Computed values

At the r2SCAN+DMFT at 600 K with a fixed double counting level, cubic titanium zinc nitride (Ti3Zn2N) [P4_132] shows a smaller of the magnetic-ion shares of the valence and conduction band edge states in DMFT, taken as 0 when no gap exists or a wide band sets it of 0.00 %.
According to PBEsol+DMFT at 600 K with a fixed double counting, monoclinic manganese beryllium boride (Mn2Be3B2) [C2/m] has a smaller of the magnetic-ion shares of the valence and conduction band edge states in DMFT, taken as 0 when no gap exists or a wide band sets it of 0.00 %.